DFT results

Formula	Space group	System	Method	Remark	Result
TiTa2C3	Immm	(103) surface	RPBE	on (103), next to C and Ta	RPBE energy barrier for dissociative chemisorption of H2(g) 0.682 eV; ETS for H2 dissociation in RPBE 0.68 eV; RPBE energy of H2 fragments coadsorbed on neighboring sites 0.46 eV
Ac3I2O10	I4/mmm, no. 139	-	DFT-HSE06	-	calculated bandgap energy 0.4 eV
HfZrNb2Ge2	I4mm	-	DFT-PBEsol	without LO-TO splitting	maximum zone-center phonon frequency (no LO-TO splitting) 290 1/cm
CaAl2Ge2O8	P-3, no. 147	-	DFT-HSE06	-	calculated minimum direct band gap 5.78 eV; calculated E_gap with SO coupling 5.67 eV
amorphous aluminum-silicon-oxygen (25 at.% Al, 12.5 at.% Si and 62.5 at.% O)	-	Cu in an interstitial position, ⟨…⟩ over sites	DFT-HSE06	this method failed its lab check; a learned potential made the glass; HSE06 spreads holes too much in silica	U_eff (q = +1) 3.26 eV; U_eff (q = 0) -0.90 eV
LaIrPd	Imma, no. 74	-	DFT-r2SCAN	-	principal component of the electric field gradient at the lanthanum site 1.32 ×10²¹ V/m²; asymmetry parameter η of the La EFG tensor 0.71; La NQCC (absolute value) 6.58 MHz; frequency of the uppermost La NQR line 1.33 MHz; principal component of the electric field gradient at the palladium site -12.8 ×10²¹ V/m²; asymmetry parameter η of the Pd EFG tensor 0.13
Cu4MnTe4	I-42m, no. 121	-	DFT-PBEsol	without LO-TO splitting	maximum zone-center phonon frequency (no LO-TO splitting) 215 1/cm
NiZn2Al6	P-62m, no. 189	-	DFT-r2SCAN	-	Zn NQCC (absolute value) 14.1 MHz; frequency of the uppermost Zn NQR line 4.22 MHz
CsTm5Te8	C2/m, no. 12	-	r2SCAN+rVV10	-	electron effective mass along b 0.20 m0; electron m* at 25° relative to the a–b plane normal 0.90 m0; me* at 3° from [10−1] 1.3 m0
TiCuSi	Pnma, no. 62	-	DFT-r2SCAN	-	elastic stiffness C11 263 GPa; elastic stiffness C12 127 GPa; elastic stiffness C13 75.9 GPa; elastic stiffness C22 236 GPa; elastic stiffness C23 132 GPa; elastic stiffness C33 286 GPa
BaYPd2	P4/mmm, no. 123	-	DFT-r2SCAN	-	G 21.8 GPa; E 58.0 GPa; Poisson ratio 0.33; mass per unit volume 7.31 g/cc; inverse volume compressibility 56.8 GPa; universal anisotropic index 0.56
CsRh(HF2)F4	P-1	-	DFT-HSE06	-	highest Rh on-site moment magnitude within atom-centered spheres 0.59 Bohr magnetons